We ran r2SCAN+rVV10 with HSE06 band edges on Cu₂HgSiTe₄(103) with a Ba₄Ta₂O₉(0001) overlayer and found that its valence offset (film less substrate) is -1.70 eV and its conduction offset (film less substrate) is 3.21 eV.
When ZnO(11-20) with a ferroelectric orthorhombic HfO₂(210) overlayer, fit 2 is calculated with r2SCAN+rVV10 with HSE06 band edges, the valence offset (film less substrate) is -0.737 eV and the conduction offset (film less substrate) is 2.78 eV. Experiment gives the interface of ZnO with HfO2 a conduction band offset of 2.29 eV (HfO2's edge is the higher).
When trigonal SiO₂(01-11) with an Ag₂O(110) overlayer is calculated with r2SCAN+rVV10 with HSE06 band edges, the valence offset (film less substrate) is 2.80 eV and the conduction offset (film less substrate) is -4.03 eV.
When BaMg₂Bi₂(10-11) with a BaTe₂(100) overlayer is calculated with r2SCAN+rVV10 with HSE06 band edges, the valence offset (film less substrate) is -0.660 eV and the conduction offset (film less substrate) is -0.150 eV.
When Bi₂GeTe₄(0001) with a ZnTiO₃(0001) overlayer is calculated with r2SCAN+rVV10 with HSE06 band edges, the valence offset (film less substrate) is -1.44 eV.
We ran r2SCAN+rVV10 with HSE06 band edges on InGaP₂(100) [zincblende (110)] with a Te₃SeO₈(001) overlayer and found that its valence offset (film less substrate) is -1.60 eV and its conduction offset (film less substrate) is 0.54 eV.
When SrNb₂O₆(010) with a cubic ZnS(110) overlayer is calculated with r2SCAN+rVV10 with HSE06 band edges, the valence offset (film less substrate) is 1.86 eV and the conduction offset (film less substrate) is 0.749 eV.
When LaOF(101) with a trigonal La₂O₃(01-11) overlayer, fit 2 is calculated with r2SCAN+rVV10 with HSE06 band edges, the valence offset (film less substrate) is 0.0168 eV and the conduction offset (film less substrate) is -1.10 eV.
When MnO₂(100) with a SrAgP(10-10) overlayer is calculated with r2SCAN+rVV10 with HSE06 band edges, the valence offset (film less substrate) is 1.59 eV and the conduction offset (film less substrate) is 0.76 eV.
We ran r2SCAN+rVV10 with HSE06 band edges on CaMg₂As₂(0001) with a MgI₂(0001) overlayer, fit 2 and found that its valence offset (film less substrate) is -3.24 eV and its conduction offset (film less substrate) is -0.941 eV.
When InAs(110) with a ScPtSb(110) overlayer, fit 2 is calculated with r2SCAN+rVV10 with HSE06 band edges, the valence offset (film less substrate) is 1.17 eV and the conduction offset (film less substrate) is 1.65 eV.
When CuSbS₂(001) with a CsH(100) overlayer is calculated with r2SCAN+rVV10 with HSE06 band edges, the valence offset (film less substrate) is 0.66 eV and the conduction offset (film less substrate) is 2.24 eV.
We ran r2SCAN+rVV10 with HSE06 band edges on BaTiF₆(10-10) with a Ca₄P₂O(001) overlayer and found that its valence offset (film less substrate) is 5.65 eV and its conduction offset (film less substrate) is 1.05 eV.
When Ca₃Ti₂O₇(100) with a ZnSe(100) overlayer is calculated with r2SCAN+rVV10 with HSE06 band edges, the valence offset (film less substrate) is 1.87 eV and the conduction offset (film less substrate) is 0.18 eV.
When Bi₂Te₂S(0001) with a monoclinic HfZrO₄(001) [ferroelectric hafnia (100)] overlayer is calculated with r2SCAN+rVV10 with HSE06 band edges, the valence offset (film less substrate) is -3.24 eV and the conduction offset (film less substrate) is 2.25 eV.
When InAs(111)A with a NiTiO₃(0001) overlayer is calculated with r2SCAN+rVV10 with HSE06 band edges, the valence offset (film less substrate) is -2.59 eV and the conduction offset (film less substrate) is 1.29 eV.
We ran r2SCAN+rVV10 with HSE06 band edges on GaAs(110) with a RuSi(110) overlayer and found that its valence offset (film less substrate) is 0.590 eV and its conduction offset (film less substrate) is -0.0193 eV.
We ran r2SCAN+rVV10 with HSE06 band edges on P63/mmc CuScO2(10-10) on Fd-3m Si(111), fit 2 and found that its valence offset (film less substrate) is -1.39 eV and its conduction offset (film less substrate) is 1.15 eV.
We ran r2SCAN+rVV10 with HSE06 band edges on InP(111)A with a MgTiO₃(0001) overlayer, fit 3 and found that its valence offset (film less substrate) is -3.26 eV and its conduction offset (film less substrate) is 0.627 eV.
When SiO₂(100) (P4₁2₁2) with a RbErO₂(10-14) overlayer is calculated with r2SCAN+rVV10 with HSE06 band edges (remark: 4f levels left out), the valence offset (film less substrate) is 3.28 eV and the conduction offset (film less substrate) is 0.815 eV.
When Cu₃TaSe₄(110) with an AlInP₂(112) [zincblende (110)] overlayer is calculated with r2SCAN+rVV10 with HSE06 band edges, the valence offset (film less substrate) is -0.0355 eV and the conduction offset (film less substrate) is -0.243 eV.
We ran r2SCAN+rVV10 with HSE06 band edges on P-4m2 InGaP2(001) [zincblende (100)] on P42/nmc ZrO2(001) and found that its valence offset (film less substrate) is 4.05 eV and its conduction offset (film less substrate) is 0.14 eV.
We ran r2SCAN+rVV10 with HSE06 band edges on CuGaTe₂(103) with an AgAlSe₂(103) overlayer (remark: not checked against measurements) and found that its valence offset (film less substrate) is -1.21 eV and its conduction offset (film less substrate) is -0.10 eV.
When Fm-3m LiCl(100) on Pm-3m SrZrO3(100) is calculated with r2SCAN+rVV10 with HSE06 band edges, the valence offset (film less substrate) is -0.629 eV and the conduction offset (film less substrate) is 2.42 eV.